Simulation summary

intermetallic TiAg (Pm-3m) | r²SCAN (remark: another spin order may be lower) | magnetic moment: 1.17 μB/formula unit
yttrium scandium zirconium oxide YScZrO5 (Cmc21) | r²SCAN | magnetic moment: 0.00 μB/formula unit
ZrCo3B2 (P6/mmm) | r²SCAN | magnetic moment: 0.13 μB/formula unit
titanium vanadium lead sulfide TiVPb2S8 (P-3m1) | MS0 (remark: another spin order may be lower) | magnetic moment: 1.03 μB/formula unit
barium nickel telluride Ba3NiTe4 (I-4m2) | r²SCAN | magnetic moment: 0.02 μB/formula unit
Ti2ON2 (C2/m) | r2SCANh | magnetic moment: 0.00 μB/formula unit
CsKBa4O5 (P2/m) | r2SCAN+rVV10 | magnetic moment: 0.00 μB/formula unit
intermetallic Fe5Al3 (Im-3m) | PBEsol | magnetic moment: 4.32 μB/formula unit
RbB2F7 (P1) | r²SCAN | magnetic moment: 0.00 μB/formula unit
manganese titanium telluride Mn3TiTe4 (P-43m) | r²SCAN (remark: the magnetic order is undecided) | magnetic moment: 3.00 μB/formula unit
Na2Cu4S3 (P-31m) | r2SCAN+rVV10 | magnetic moment: 0.00 μB/formula unit
intermetallic CrPt3 (P63/mmc) | WC (remark: other calculations of this phase find no net moment) | magnetic moment: 2.36 μB/formula unit
lithium magnesium boride Li2MgB4 (R-3m) | r²SCAN | magnetic moment: 0.00 μB/formula unit
CoMnO2(BO3) (C2) | r2SCAN+U | magnetic moment: 0.00 μB/formula unit
manganese selenide MnSe2 (R-3m) | rev-vdW-DF2 | magnetic moment: 2.68 μB/formula unit
lead ruthenium tin oxide Pb2RuSnO6 (I4/m) | RPBE (remark: another spin order may be lower) | magnetic moment: 2.00 μB/formula unit
antipolar orthorhombic ZrO2 | r2SCAN+rVV10 | magnetic moment: 0.00 μB/formula unit
strontium calcium rhodium silicide SrCaRh2Si4 (Amm2) | r²SCAN | magnetic moment: 0.00 μB/formula unit
MnNi6Al (P4/mmm) | r²SCAN | magnetic moment: 6.36 μB/formula unit
Ba2PbTeO6 (C2/m) | HSE06 | magnetic moment: 0.00 μB/formula unit
Zr30CoIn4CBi18 (P31m) | r²SCAN | magnetic moment: 0.00 μB/formula unit
intermetallic AcCuSn (P63/mmc) | r²SCAN | magnetic moment: 0.00 μB/formula unit
intermetallic Ni2Cu3Ga8 (R-3m) | r²SCAN | magnetic moment: 0.00 μB/formula unit
sodium lithium nickel oxide Na2LiNi3O6 (P-1) | PBEsol (remark: other calculations of this phase find no net moment) | magnetic moment: 3.0 μB/formula unit
intermetallic Pt6Be2Al7 (C2/m) | r²SCAN | magnetic moment: 0.00 μB/formula unit
Eu4Os6O19 (I23) | r²SCAN | magnetic moment: 0.00 μB/formula unit
potassium sodium manganese chloride KNaMnCl6 (P312) | r²SCAN (remark: another spin order may be lower) | magnetic moment: 3.00 μB/formula unit
K5Na2O2F3 (I4/mmm) | r²SCAN | magnetic moment: 0.00 μB/formula unit
lutetium nickel manganese germanide Lu2Ni3MnGe4 (P-4m2) | LDA (remark: doubtful; another spin order may be lower) | magnetic moment: 1.53 μB/formula unit
Ag40GeSi7O32 (Cm) | r2SCANh | magnetic moment: 0.00 μB/formula unit
AuP (I4/mmm) | r²SCAN | magnetic moment: 0.00 μB/formula unit
Ba3RuN3 (P63/m) | r2SCAN+rVV10 | magnetic moment: 0.00 μB/formula unit